Computed values

Crystal; Symmetry; System; Theory; Remark; Result
C13H10ClI2N; C2/c; -; r2SCAN+rVV10 shifted to the HSE06 gap; -; "calculated absorption edge offset above Eg 0.33 eV; E_onset (direct absorption, α = 10/μm) 2.75 eV; direct absorption coefficient at 589 nm 0.00 per μm; ideal PCE at 0.5 μm absorber thickness (direct transitions only) 10.8 %"
Cu₂O₅Sr₂; Pbam; -; r2SCAN; -; "reflectivity at 450 nm 48 %; reflectivity at 550 nm 48 %; reflectivity at 633 nm 42 %; reflectivity at 650 nm 41 %"
amorphous Zn₀.₄Ga₀.₃₆Al₀.₂₄Ox; -; -; r2SCAN+rVV10; a learned potential made the glass; "density (d) 4.808 g/cc; Young's modulus E 111.756 GPa; average cation coordination number 4.377; average nearest-neighbor bond length 1.902 Å; formation energy -2.157 eV/atom"
C₂Co₄CuFeSc₂; I4/mmm; at a pressure of 2 GPa; r2SCAN; -; lowest optical phonon frequency at Γ (imaginary shown as negative) 74.66 cm⁻¹
Y2Ge5; Pmmn; -; r2SCAN; -; "shear elastic modulus 54 GPa; elastic modulus 133 GPa"
Ni₂Te₆V; C2/m; at a pressure of 6 GPa; HSE12s; -; calculated Eg 0.00 eV
F₉K₃Na₂Zn; P-3m1; -; r2SCAN; -; "μ_0M_s 0.11 T; spin polarization ratio at the Fermi level -100 %"
BaIn₂O₄; P2₁/c; -; r2SCAN; -; K0 125 GPa
BiMg₆Zr; Amm2; -; r2SCAN; -; "elastic stiffness C11 82.5 GPa; elastic stiffness C12 45.9 GPa; elastic stiffness C13 26.8 GPa; elastic stiffness C22 58.5 GPa; elastic stiffness C23 38.3 GPa; elastic stiffness C33 76.3 GPa"
Ni5In3Sn2; Cmcm; -; r2SCAN; -; "imaginary dielectric function ε2 (interband only) at 0.5 eV 46; imaginary dielectric function ε2 (interband only) at 0.75 eV 37; imaginary dielectric function ε2 (interband only) at 1 eV 27; imaginary dielectric function ε2 (interband only) at 1.25 eV 19; imaginary dielectric function ε2 (interband only) at 1.5 eV 15; imaginary dielectric function ε2 (interband only) at 2 eV 15"
Hg2IBr; I4mm; -; r2SCAN+rVV10 shifted to the HSE06 gap; -; "long-wavelength limit of the optical refractive index n∞ 2.57; electronic contribution to the dielectric constant 6.60; refractive index at a wavelength of 589 nm 2.85; long-wavelength refractive-index anisotropy 0.804; birefringence (λ = 589 nm) 1.144; E_onset (direct absorption, α = 1/μm) 3.04 eV"
FeMgZn; Imma; -; r2SCAN; -; heat of formation 0.01 eV/atom